Calculated properties

formula  symmetry  case  method  remark  result
HgInAsSe  R3m  Se on As's site  r2SCAN+rVV10 with HSE06 band edges  Its formation energy is below zero at every Fermi level, so either the crystal takes up this defect in bulk, or a competing phase that would limit it isn't listed  ε(+/0) − Ev 0.20 eV; donor ionization energy (+/0) 0.00 eV
ordered GaAs0.875P0.125  F-43m  P(i)  r2SCAN with HSE06 band edges  -  ε(+/0) − Ev 0.08 eV; donor ionization energy (+/0) 1.41 eV; acceptor ionization energy (0/-) 0.88 eV; Ec − ε(0/-) 0.61 eV
ZnBeTe2  Pmn21  V(Zn)  r2SCAN+rVV10 with HSE06 band edges  further charges may be stable  ε(-/2-) − Ev 0.65 eV; Ec − ε(-/2-) 1.92 eV
CsSnSe3  P-1  interstitial H  DD-RSH-CAM  further charges may be stable  ε(+/-) − Ev 2.11 eV; Ec − ε(+/-) 0.34 eV
Zr3O3N2  Cm  V(N), site 2a at 0.56 0 0.36  DD-RSH-CAM  further charges may be stable  ε(3+/2+) − Ev 2.15 eV; Ec − ε(3+/2+) 2.44 eV; ε(2+/+) − Ev 2.65 eV; Ec − ε(2+/+) 1.94 eV
RuP3  P-1  Ru vacancy, site 2i at 0.27 0.07 0.63  r2SCAN with HSE06 band edges  further charges may be stable  ε(-/2-) − Ev 1.53 eV; Ec − ε(-/2-) 0.40 eV
geikielite (magnesium titanate)  -  Ti(i)  r2SCAN with HSE06 band edges  further charges may be stable  ε(3+/2+) − Ev 3.75 eV; Ec − ε(3+/2+) 1.55 eV
Y2ZnS4  Pnma  Y vacancy, site 4c at 0.23 0.25 0.49  DFT-HSE06  -  ε(+/3-) − Ev 1.35 eV; Ec − ε(+/3-) 2.03 eV